CdGaSm (P6̄2m, no. 189) was studied in r²SCAN, where its one-dimensional r.m.s. amplitude of vibration of samarium atoms at 0 K equals 0.035 Å, its one-dimensional r.m.s. amplitude of vibration of cadmium atoms at 0 K equals 0.041 Å and its one-dimensional r.m.s. amplitude of vibration of gallium atoms at 0 K equals 0.043 Å. Within r²SCAN+U, As₂CoO₄ (P4₂/m, no. 84) is found to have a one-dimensional r.m.s. amplitude of vibration of cobalt atoms at 0 K of 0.042 Å, a one-dimensional r.m.s. amplitude of vibration of arsenic atoms at 0 K of 0.040 Å and a one-dimensional r.m.s. amplitude of vibration of oxygen atoms at 0 K of 0.060 Å. AgCdCuS₄Si (I4̄, no. 82) was studied in r²SCAN, where its one-dimensional r.m.s. amplitude of vibration of silver atoms at 0 K equals 0.053 Å, its one-dimensional r.m.s. amplitude of vibration of copper atoms at 0 K equals 0.055 Å, its one-dimensional r.m.s. amplitude of vibration of cadmium atoms at 0 K equals 0.047 Å, its one-dimensional r.m.s. amplitude of vibration of silicon atoms at 0 K equals 0.048 Å and its one-dimensional r.m.s. amplitude of vibration of sulfur atoms at 0 K equals 0.052 Å. Within r²SCAN+U, Cl₄Na₂Ti (Pbam, no. 55) is found to have a one-dimensional r.m.s. amplitude of vibration of sodium atoms at 0 K of 0.078 Å, a one-dimensional r.m.s. amplitude of vibration of titanium atoms at 0 K of 0.051 Å and a one-dimensional r.m.s. amplitude of vibration of chlorine atoms at 0 K of 0.061 Å. Ba₃O₁₃V₄ (C2/c, no. 15) was studied in r²SCAN, where its one-dimensional r.m.s. amplitude of vibration of barium atoms at 0 K equals 0.041 Å, its one-dimensional r.m.s. amplitude of vibration of vanadium atoms at 0 K equals 0.044 Å and its one-dimensional r.m.s. amplitude of vibration of oxygen atoms at 0 K equals 0.070 Å. Within r²SCAN+rVV10, ClLaTe (P4/nmm, no. 129) is found to have a one-dimensional r.m.s. amplitude of vibration of lanthanum atoms at 0 K of 0.037 Å, a one-dimensional r.m.s. amplitude of vibration of tellurium atoms at 0 K of 0.039 Å and a one-dimensional r.m.s. amplitude of vibration of chlorine atoms at 0 K of 0.054 Å. Within r²SCAN+rVV10, Ba₂S₂Se₂Sn (P2₁/m, no. 11) is found to have a one-dimensional r.m.s. amplitude of vibration of barium atoms at 0 K of 0.043 Å, a one-dimensional r.m.s. amplitude of vibration of tin atoms at 0 K of 0.039 Å, a one-dimensional r.m.s. amplitude of vibration of selenium atoms at 0 K of 0.053 Å and a one-dimensional r.m.s. amplitude of vibration of sulfur atoms at 0 K of 0.056 Å. Within r²SCAN, Fe₁₅Ni (Pm3̄m, no. 221) is found to have a one-dimensional r.m.s. amplitude of vibration of iron atoms at 0 K of 0.039 Å and a one-dimensional r.m.s. amplitude of vibration of nickel atoms at 0 K of 0.039 Å. Within r²SCAN, Ba2Hf7O16 (R-3) is found to have a one-dimensional r.m.s. amplitude of vibration of barium atoms at 0 K of 0.033 Å, a one-dimensional r.m.s. amplitude of vibration of hafnium atoms at 0 K of 0.027 Å and a one-dimensional r.m.s. amplitude of vibration of oxygen atoms at 0 K of 0.053 Å. calcium magnesium orthosilicate olivine was studied in r²SCAN, where its one-dimensional r.m.s. amplitude of vibration of calcium atoms at 0 K equals 0.045 Å, its one-dimensional r.m.s. amplitude of vibration of magnesium atoms at 0 K equals 0.052 Å, its one-dimensional r.m.s. amplitude of vibration of silicon atoms at 0 K equals 0.041 Å and its one-dimensional r.m.s. amplitude of vibration of oxygen atoms at 0 K equals 0.054 Å. Within r²SCAN, zinc silicate-I is found to have a one-dimensional r.m.s. amplitude of vibration of zinc atoms at 0 K of 0.043 Å, a one-dimensional r.m.s. amplitude of vibration of silicon atoms at 0 K of 0.041 Å and a one-dimensional r.m.s. amplitude of vibration of oxygen atoms at 0 K of 0.058 Å. Within r²SCAN, ullmannite-type IrSbSe is found to have a one-dimensional r.m.s. amplitude of vibration of iridium atoms at 0 K of 0.026 Å, a one-dimensional r.m.s. amplitude of vibration of antimony atoms at 0 K of 0.030 Å and a one-dimensional r.m.s. amplitude of vibration of selenium atoms at 0 K of 0.035 Å. LuNaP₂S₆ (P1̄, no. 2) was studied in r²SCAN, where its one-dimensional r.m.s. amplitude of vibration of sodium atoms at 0 K equals 0.087 Å, its one-dimensional r.m.s. amplitude of vibration of lutetium atoms at 0 K equals 0.039 Å, its one-dimensional r.m.s. amplitude of vibration of phosphorus atoms at 0 K equals 0.047 Å and its one-dimensional r.m.s. amplitude of vibration of sulfur atoms at 0 K equals 0.057 Å.